First-principles data

Compound, Symmetry, Functional, Remark, Result
Mg₂Co₂Ga₃, "C2/m, #12", PBEsol, -, volume of the conventional unit cell (Z = 2) 213.5 Å³; volume per atom 15.25 Å³
monoclinic HfO2, P21/c, SevenNet-0 (machine-learned potential), -, volume of the conventional unit cell (Z = 4) 139.6 Å³; volume per atom 11.63 Å³
Ti₆Ga₂As, "P6̄2m, #189", r2SCAN, -, volume of the conventional unit cell (9 atoms) 147.1 Å³
ScN (scandium(III) nitride), "P6̄m2, #187", MS2, -, volume of the conventional unit cell (Z = 1) 23.33 Å³; volume per atom 11.67 Å³
Hg₂SiSeS₃, "P1, #1", r2SCAN, -, volume of the conventional unit cell 169.2 Å³; number of formula units Z 1
LiEuCo4P4, P4/mmm, r2SCAN, -, volume of the conventional unit cell (Z = 1) 138.6 Å³; volume per atom 13.86 Å³
Pb2ZnSe2Te, I4/mmm, PET-MAD-S 1.6 (machine-learned potential), -, volume of the conventional unit cell (Z = 2) 332.4 Å³
C15 NbCo₂, "Fd3̄m, #227", LDA, -, volume of the conventional unit cell 286.1 Å³; number of formula units Z 8
NaTlFe₂S₄, "Cm, #8", LDA, not the ground state; doubtful, volume of the conventional unit cell (Z = 2) 303.9 Å³
Ti₈GeSb₂, "C2/m, #12", r2SCAN, -, volume of the conventional unit cell (22 atoms) 383.7 Å³
YAl3InN5, Imm2, SCAN, -, volume of the conventional unit cell 208.6 Å³; number of formula units Z 2; volume per atom 10.43 Å³
SrPd5Ag7, Imm2, r2SCAN, -, volume of the conventional unit cell (Z = 2) 470.1 Å³
GeS₂ (germanium disulphide), "P4₂/nmc, #137", optB86b-vdW, -, volume of the conventional unit cell 133.4 Å³; number of formula units Z 2
HfZrTiS6, P312, r²SCAN+D3(BJ), -, volume of the conventional unit cell (Z = 1) 192.7 Å³
La2Y2Ge2O, I4/mmm, PBEsol, -, volume of the conventional unit cell (14 atoms) 330.2 Å³; volume per atom 23.58 Å³
BaPdSn₂, "Cmcm, #63", OFR2, -, volume of the conventional unit cell 436.0 Å³; number of formula units Z 4